At the PET-OMat-S (machine-learned potential) level, zinc-blende HgSe shows a cell volume V (Z = 4) of 246.6 Å³.
At the r2SCAN level, FeLiAs (space group Pnma, #62) shows a cell volume V (Z = 4) of 181.9 Å³.
At the r2SCAN+rVV10 level, Ti₂Na₂As₂O (space group I4/mmm, #139) shows a cell volume V of 248.5 Å³ and a number of atoms in the cell of 14.
According to MEAM (force field), FeCo₃ (space group Pm-3m, #221) has a cell volume V (4 atoms) of 45.34 Å³.